First-principles data

- rutile-type ruthenia, +1% uniaxial strain along [100]: r2SCAN theoretical bandgap energy 0.0 eV [observed: unstrained RuO2 (rutile, P42/mnm): band gap 0 eV (metallic, no gap)]
- dinickel diphosphate (C2/c): r²SCAN+U incompressibility 79 GPa
- Sr$_{2}$GeSe$_{2}$S$_{2}$ (P2$_{1}$/m): r²SCAN+rVV10 Sr-projected ⟨ω$_{ph}$⟩ 101 cm-1, Ge-projected ⟨ω$_{ph}$⟩ 213 cm-1, Se-projected ⟨ω$_{ph}$⟩ 116 cm-1, S-projected ⟨ω$_{ph}$⟩ 239 cm-1
- Y2Ir3Si5 (Ibam): r2SCAN average QTAIM atomic volume of Y 14.3 Å3, average QTAIM atomic volume of Ir 24.0 Å3, average QTAIM atomic volume of Si 12.9 Å3